DFT results

formula & symmetry & theory & result \\
\hline
CaYAgTe$_{3}$ & Pnma, orthorhombic & r2SCAN+rVV10 & largest phonon frequency in the Brillouin zone 202 cm^-1; ω$_{LO}$,max at Γ 202 cm^-1; ⟨ω$_{ph}$⟩ 109 cm^-1; Debye temp. (from avg. phonon frequency) 209 K; largest phonon DOS gap 0 cm^-1; ZPE 20.3 meV atom⁻¹ \\
titanium monotelluride & P6$_{3}$/mmc, hexagonal & DFT (r2SCAN) & ω$_{p}$ 1.58 eV; √⟨v_F²⟩ 2.28 ×10⁵ m/s; electrical resistivity times electron MFP 49.3 ×10⁻¹⁶ Ω m²; smallest intraband plasma frequency 1.55 eV; maximum plasma energy ħω_p 1.63 eV; ρ × λ (best axis) 45.3 ×10⁻¹⁶ Ω m² \\
C17H19NO2 & P21 & r2SCAN+rVV10 & Pugh ratio (K/G) 2.06; longitudinal acoustic velocity 3.78 km/s; transverse wave speed c$_{T}$ 2.05 km/s; mean sound velocity v$_{m}$ 2.29 km/s; θ$_{D}$ 336 K; κ$_{L}$,min 1.1 W/(m K) \\
ScThI$_{6}$ & P$\bar{3}$1m, trigonal & hybrid DFT (HSE06) & calculated lowest direct bandgap 1.50 eV; calculated E$_{g}$^SOC 1.43 eV \\
Ir$_{3}$RhIn$_{4}$ & Im$\bar{3}$m, cubic & DFT (PBEsol) & E$_{form}$ -0.12 eV/atom \\
RbHg$_{2}$InTe$_{4}$ & I222, orthorhombic & r2SCAN+rVV10 & m$_{h}$* along b 1.6 m_e; m$_{h}$* along c 1.7 m_e; m$_{h}$* along a 2.1 m_e \\
GeGaAsS & P3m1, trigonal & r2SCANh & calculated bandgap energy 1.61 eV \\
Li$_{2}$Mg$_{3}$Ir$_{2}$Al & P$\bar{4}$m2, tetragonal & DFT (r2SCAN) & ρ × λ (worst axis) 15.2 ×10⁻¹⁶ Ω m² \\